Formula	Symmetry	System	Method	Result
V₃BrCl₇	Cm	-	HSE06	calculated least direct gap 1.09 eV
TaBO4	I41/amd	-	HSE06	calculated least direct gap 5.34 eV; calculated band gap with spin-orbit coupling 5.30 eV
CoCsF₃	C2/m	-	r2SCAN+U	calculated least direct gap 3.79 eV
phenacite-type Ge₃N₄	-	-	r2SCAN	calculated least direct gap 2.59 eV
Bi₆Pb₃Ca₃Te₁₆	C2/m	-	r2SCAN+rVV10	calculated least direct gap 0.64 eV; calculated band gap with spin-orbit coupling 0.20 eV
SnUNa₂Cl₈	P2/m	-	r2SCAN+U	calculated least direct gap 0.96 eV; calculated band gap with spin-orbit coupling 1.00 eV
C₃H₃BrN₂	P2₁/c	-	HSE06	calculated least direct gap 5.29 eV; calculated band gap with spin-orbit coupling 5.21 eV
elpasolite EuNaCs₂Cl₆	-	-	HSE06	calculated least direct gap 2.60 eV
K2ZnNiF6	Fm-3m	-	HSE06	calculated least direct gap 6.21 eV
ScNiBaS₃	P1̄	-	HSE06	calculated least direct gap 1.35 eV
YAcF6	P42/m	-	HSE06	calculated least direct gap 9.21 eV; calculated band gap with spin-orbit coupling 9.06 eV; calculated least direct gap with spin-orbit coupling 9.06 eV
AlLiNa₂P₂	Cmce	-	r2SCAN	calculated least direct gap 2.38 eV
RbTl2PuI6	R3	-	HSE06	calculated least direct gap 2.56 eV
PHF₂	P2₁2₁2₁	-	r2SCAN+rVV10	calculated least direct gap 3.41 eV
Na2PtH2F8	C2/m	-	HSE06	calculated least direct gap 4.77 eV; calculated band gap with spin-orbit coupling 4.58 eV; calculated least direct gap with spin-orbit coupling 4.58 eV
InCuP₂Se₆	P3̄1c	-	HSE06+D3	calculated least direct gap 1.39 eV; density 5.36 g/cm³; energy above competing phases -5 meV/atom
K3Cu2HgCl9	C2/m	-	HSE06	calculated least direct gap 0.33 eV
BiMgLi₃Se	R3m	-	HSE06	calculated least direct gap 1.54 eV
KYbP2O7·2H2O	P21/c	-	HSE06	calculated least direct gap 4.78 eV
C₁₃H₁₆Cl₂N₄O₄S	P1̄	-	r2SCAN+rVV10	calculated least direct gap 3.93 eV
Rb₃Cs₅F₈	R3̄m	-	HSE06	calculated least direct gap 7.27 eV; calculated band gap with spin-orbit coupling 7.21 eV
Ba3Y2F12	P4/mbm	-	HSE06	calculated least direct gap 9.40 eV; calculated band gap with spin-orbit coupling 9.39 eV
K2AgLaBr6	P21/c	-	HSE06	calculated least direct gap 4.65 eV; calculated band gap with spin-orbit coupling 4.39 eV
Cd₂P₂Se₆	R3̄	-	r2SCAN+rVV10	calculated least direct gap 1.94 eV
Fr2KLaBr6	Fm-3m	-	r2SCAN+rVV10	calculated least direct gap 4.73 eV; calculated band gap with spin-orbit coupling 4.60 eV; calculated least direct gap with spin-orbit coupling 4.60 eV
IrSnRhO₆	P4₂nm	-	HSE06	calculated least direct gap 0.89 eV
GeSbTe₃	R3̄	-	HSE06	calculated least direct gap 0.92 eV; density 5.48 g/cm³; energy above competing phases -14 meV/atom
berthierite (FeSb₂S₄)	-	-	rVV10	calculated least direct gap 0.54 eV
Zn₅Be₃As₄I₄	P1	-	HSE06	calculated least direct gap 3.01 eV; calculated band gap with spin-orbit coupling 2.84 eV
Pb₄I₃Br₅	P3m1	-	HSE06	calculated least direct gap 3.01 eV; calculated band gap with spin-orbit coupling 2.29 eV; calculated least direct gap with spin-orbit coupling 2.31 eV
BiSbSeBr	R-3m	-	HSE06	calculated least direct gap 0.56 eV
ZnB₁₂O₂₄H₁₀	P2₁/c	geometry: r2SCAN-rVV10	DD-r2SCANH with spin-orbit coupling	calculated least direct gap 10.58 eV